DFT results

Compound & Space group & Functional & Result \\
\hline
CsTa3O6(SeO3)2 & P-3m1 & HSEsol & unit cell volume (18 atoms) 279.4 Å³ \\
monoclinic InTaO₂F₄ & #14 & HSE06 hybrid DFT & unit cell volume (Z = 2) 240.5 Å³ \\
cubic Cu₁₂As₄S₁₃ & #217 & DFT (PBEsol) & unit cell volume 1015 Å³; number of formula units Z 2; volume per atom 17.50 Å³ \\
BaCaSn & P4/nmm & r2SCAN meta-GGA & unit cell volume (Z = 2) 233.9 Å³ \\